MoCrRh6 (P-6m2)
functional: r2SCAN
unit cell volume (8 atoms): 110.2 Å³
volume per atom: 13.78 Å³

CdP<sub>4</sub> (P2<sub>1</sub>/c, #14)
functional: r2SCAN
unit cell volume (10 atoms): 206.9 Å³
volume per atom: 20.69 Å³

Ru2TiAl3 (Amm2)
functional: PBEsol
remark: doubtful: it relaxed to a cell whose proportions differ from the given one's by over 8%
unit cell volume: 169.4 Å³
number of formula units Z: 2

kagome Fe3Sn2 (R-3m)
functional: HSE06
unit cell volume (hexagonal axes, 30 atoms): 521.1 Å³

Ni<sub>2</sub>AuAg (Pmm2, #25)
functional: PBEsol
unit cell volume: 55.24 Å³
number of atoms in the cell: 4

TiFeIrAl (F-43m, #216)
functional: r2SCAN
unit cell volume (Z = 4): 210.2 Å³

AgCd<sub>2</sub>AlO<sub>4</sub> (I-42m, #121)
functional: r2SCAN
unit cell volume: 229.4 Å³
number of formula units Z: 2

La<sub>2</sub>C<sub>2</sub>O (P4/nmm, #129)
functional: r2SCAN+rVV10
unit cell volume: 173.6 Å³
number of formula units Z: 2
volume per atom: 17.36 Å³

zincblende MgSe
functional: PET-OMAD-S+D3(BJ) (machine-learned potential)
unit cell volume (Z = 4): 202.2 Å³
volume per atom: 25.27 Å³

ScPt<sub>6</sub>Cu (P4/mmm, #123)
functional: PBEsol
unit cell volume: 118.6 Å³
number of formula units Z: 1

ZrSn<sub>2</sub>S<sub>3</sub>Se<sub>3</sub> (P3m1, #156)
functional: r2SCAN+D3(BJ)
unit cell volume (9 atoms): 221.0 Å³
volume per atom: 24.55 Å³

YOBr (P4/nmm, #129)
functional: r2SCAN+D3(BJ)
unit cell volume (6 atoms): 120.8 Å³
volume per atom: 20.13 Å³

YScIn<sub>2</sub>N<sub>4</sub> (P-1, #2)
functional: PBE
unit cell volume (16 atoms): 209.9 Å³

TiVW<sub>2</sub> (Fm-3m, #225)
functional: r2SCAN
unit cell volume (16 atoms): 241.3 Å³

forsterite (Mg2SiO4) (Pnma)
functional: HSE06
unit cell volume: 289.8 Å³
number of formula units Z: 4

Hf<sub>3</sub>Pd<sub>3</sub>Bi<sub>2</sub>Sb (P-6, #174)
functional: N12
unit cell volume (Z = 1): 179.2 Å³

Sc<sub>3</sub>Hf<sub>2</sub>ZrIr<sub>6</sub> (C2/m, #12)
functional: PBEsol
unit cell volume (24 atoms): 401.3 Å³

YSc<sub>5</sub>Al<sub>2</sub> (Amm2, #38)
functional: PBE
unit cell volume (16 atoms): 362.9 Å³
volume per atom: 22.68 Å³

In3GaAs4 (R3m)
functional: LDA
unit cell volume (hexagonal axes, 24 atoms): 627.6 Å³

ScPO<sub>4</sub> (Cmmm, #65)
functional: vdW-DF3-opt2
unit cell volume: 115.9 Å³
number of atoms in the cell: 12

K<sub>2</sub>PbGeO<sub>4</sub> (C2, #5)
functional: r2SCAN
unit cell volume: 281.7 Å³
number of formula units Z: 2

CuP<sub>2</sub>MoSe<sub>6</sub> (C2/c, #15)
functional: r2SCAN+rVV10
unit cell volume: 912.1 Å³
number of atoms in the cell: 40

Tl2CdTe2 (P21/m)
functional: PET-OMat-S (machine-learned potential)
unit cell volume (Z = 2): 380.4 Å³

InGa<sub>3</sub>P<sub>2</sub>Bi<sub>2</sub> (P-4m2, #115)
functional: LDA
unit cell volume: 208.6 Å³
number of formula units Z: 1